Computed values

O3-type NaFeO2 was studied in harmonic phonons (r2SCAN+U, with PBE+U's Born charges), where its ratio of the lowest phonon gap's upper edge to its lower (1 if there is no gap) by r2SCAN+U equals 1, its zero-point energy by r2SCAN+U equals 60.7 meV per atom, its vibrational entropy at 298 K by r2SCAN+U equals 74.4 J/(mol K) and its harmonic heat capacity at 298 K by r2SCAN+U equals 80.4 J/(mol K). As measured, NaFeO2 (R-3m) has a standard entropy of 88 J/(mol K) (trigonal, 298 K). As measured, NaFeO2 (phase not stated) has a heat capacity of 84.24 J/(mol K) (296.11 K).